## ordered AlAs₀.₂₅Sb₀.₇₅ [No. 38]
r²SCAN results
lowest zone-centre optic mode frequency (negative when imaginary): 55.59 cm-1
directionally averaged lattice thermal conductivity κL at room temperature: 42.01 W/m·K
orientation-averaged phonon thermal conductivity at room temperature for isotopically pure material: 43.38 W/m·K

## ordered ZnS₀.₇₅Te₀.₂₅ [No. 160], neutral zinc self-interstitial, 48-atom supercell
HSE06 results
theoretical largest gap near EF: 1.088 eV
theoretical energy of the lowest unoccupied state relative to the highest occupied state: 1.088 eV

## SrMo2O4(AsO4)2 [P21/c], at 300 K
r²SCAN results
phonon frequency below which 50% of the heat is carried for a grain size of 100 nm: 74 cm-1
phonon frequency below which 90% of the heat is carried for a grain size of 100 nm: 317 cm-1

## MgSrBaP₂ [No. 36]
r2SCAN+SOC results
Seebeck tensor component Saa at 900 K without doping: -310 μV K⁻¹
Sb (undoped, 900 K): -350 μV K⁻¹
Seebeck coefficient along c at zero doping and T = 900 K: -514 μV K⁻¹

## Pd₃Cu gate on ZrO₂
r2SCAN with HSE06 band edges results
remark: a learned potential made the glass; doubtful
barrier height ΦBp: 3.098 eV

## Ga₂Fe₆C [No. 123]
r²SCAN results
C 2p PDOS per atom integrated over occupied states: 3.6
centre of gravity of the occupied C 2p states with respect to the Fermi energy: -5.15 eV

## Pt2Ge3 [Pnma]
HSE06 with spin-orbit coupling results
log₁₀(ne/cm⁻³) at room temperature from HSE06: 21.67

## OsGdNa₂O₆ [No. 12]
r²SCAN results
heat of formation: -2.01 eV/atom

## SnHf₂N [No. 160]
r²SCAN results
average interband ε₂ between 800 and 2500 nm: 33

## ZrOTe [P4/nmm]
r2SCAN+rVV10 results
bulk modulus: 56 GPa

## Sn₂Pt₄LaCa [No. 187]
r²SCAN results
resistivity–mean free path product along the worst axis: 18.0 ×10⁻¹⁶ Ω m²

## Cs₂Sb₂Se₅ [No. 2]
r2SCAN+rVV10 results
convex hull distance ΔE_hull: 74 meV atom⁻¹
cohesive energy per atom: 2.99 eV/atom
mass density: 4.72 g/cm^3
heat of formation with spin-orbit effects included: -0.691 eV/atom

## NaSi₂N₃ [No. 36]
r²SCAN results
heat of formation: -1.22 eV/atom

## SnMg₂SiP₄ [No. 82], missing phosphorus atom, at the defect's most favorable μ limit
r2SCAN with HSE06 band edges results
charge-state +3 formation energy (EF at the VB maximum): 0.95 eV
charge-state +2 formation energy (EF at the VB maximum): 1.03 eV
charge-state +1 formation energy (EF at the VB maximum): 1.16 eV
charge-state 0 formation energy (EF at the VB maximum): 2.37 eV
charge-state -1 formation energy (EF at the VB maximum): 3.98 eV
charge-state -2 formation energy (EF at the VB maximum): 6.66 eV

## MnAgCs₂Cl₆ [No. 139]
HSE06 results
largest local moment: 3.78 μB
magnetization: 0.16 T
energy gain of the FM state over the most stable alternative spin configuration: 9 meV per magnetic atom

## U₃CaP₄ [No. 65]
r²SCAN results
net spin moment with SOC: 7.08 μB per formula unit

## ThAc₃Cs₃Se₈ [No. 166], absolute temperature 300 K
r2SCAN+rVV10 results
phonon frequency below which 50% of the heat is carried: 27 cm-1
phonon frequency below which 90% of the heat is carried: 78 cm-1

## PdBaF₄ [No. 140]
r2SCAN+SOC results
remark: The undoped crystal's own electrons and holes change the coefficient by 10 μV/K or more up to 10¹⁸ per cm³ at 900 K, and the second set's often at heavier doping and lower temperature too. Those values hang on the gap, and on giving electrons and holes the same relaxation time. r2SCAN usually makes a gap too narrow. HSE06 gives these bands a gap of 3.75 eV; The holes are so heavy that they may hop rather than move in bands, which the calculation assumes
intrinsic conductivity normalised by the relaxation time τ at 900 K: 0.00016 ×10¹⁸ per Ω m s

## HfMg₄Sc [No. 123]
r²SCAN results
bulk modulus: 53 GPa

## Y₂TeSe₂ [No. 71]
r2SCAN+rVV10 and r2SCAN results
frequency of the most intense IR-active phonon: 185 cm-1
IR intensity of the most intense mode: 670 km/mol
total IR intensity: 1788 km/mol
highest polar longitudinal optical phonon frequency: 261 cm-1

## RhSbS₄ [No. 12]
HSE06+SOC results
900 K intrinsic carrier concentration: 1e+16 cm^-3

## CsYSeO₃Cl₂ [No. 14]
r2SCAN+rVV10 shifted to the HSE06 gap results
direct absorption edge (α = 1 μm⁻¹): 6.01 eV
theoretical absorption threshold measured from the band-gap energy: 0.05 eV
direct absorption edge (α = 10 μm⁻¹): 6.39 eV
coefficient of direct absorption for 589 nm light: 0.00 per μm
ideal solar cell efficiency for a 0.5 μm thick absorber with direct absorption only: 0.0 %

## TeO3 [R-3c], at 6 GPa
PBEsol results
elastic stiffness c44: 175.6 GPa
Poisson's ratio (Voigt–Reuss–Hill average): 0.175
longitudinal sound speed in the polycrystalline material: 6.454 km/s
polycrystalline transverse sound velocity: 4.049 km/s
θD^el: 596.1 K

## Al₃PtTi₂ [No. 156]
PBEsol results
N(E) within ~0.2 eV of EF: 0.632 states/eV per atom